DFT results

We ran r2SCAN on cubic Hf3N4 [I-43d] and found that its lowest Γ-point phonon frequency excluding acoustic modes (imaginary reported as negative) is 91.38 cm-1.
We ran PBEsol on BaAl$_2$ZrO$_6$ [R32] and found that its lowest Γ-point phonon frequency excluding acoustic modes (imaginary reported as negative) is -232.0 cm-1.
We ran HISS on Pt$_3$Au$_2$ [P-3m1] and found that its lowest Γ-point phonon frequency excluding acoustic modes (imaginary reported as negative) is 23.05 cm-1.
We ran BEEF-vdW on IrAuIn2 [Fm-3m] and found that its lowest Γ-point phonon frequency excluding acoustic modes (imaginary reported as negative) is 56.68 cm-1.
When Y$_2$Au$_2$In [Cmmm] is calculated with HSE06, the lowest Γ-point phonon frequency excluding acoustic modes (imaginary reported as negative) is 65.49 cm-1.
We ran r2SCAN on RbScZnBr$_6$ [P312] and found that its lowest Γ-point phonon frequency excluding acoustic modes (imaginary reported as negative) is 43.20 cm-1, its mean clamped-ion dielectric constant is 3.130, its long-wavelength refractive index n$_∞$ averaged over polarisation directions is 1.769 and its signed birefringence (n$_ε$ − n$_ω$) is -0.184.
We ran HSE06 on LiPtIn$_2$ [Fm-3m] and found that its lowest Γ-point phonon frequency excluding acoustic modes (imaginary reported as negative) is 111.6 cm-1.
When Cu2RuBr6 [R-3] is calculated with rVV10, the lowest Γ-point phonon frequency excluding acoustic modes (imaginary reported as negative) is 53.04 cm-1.
We ran PET-OMat-S (machine-learned potential) on TaNb$_2$HfC$_4$ [P3m1] and found that its lowest Γ-point phonon frequency excluding acoustic modes (imaginary reported as negative) is 86.15 cm-1.
When PtCo$_3$ [Pm-3m] (on the lattice of PtCu3) is calculated with PET-OMat-S (machine-learned potential), the lowest Γ-point phonon frequency excluding acoustic modes (imaginary reported as negative) is 80.05 cm-1.
We ran r2SCAN on Cd$_2$HgZn$_3$S$_6$ [P3m1] (+1% biaxial strain in the (10-10) plane) and found that its lowest Γ-point phonon frequency excluding acoustic modes (imaginary reported as negative) is 23.42 cm-1.
When Sb$_3$AsS$_6$ [P2$_1$/m] is calculated with rVV10, the lowest Γ-point phonon frequency excluding acoustic modes (imaginary reported as negative) is 16.55 cm-1.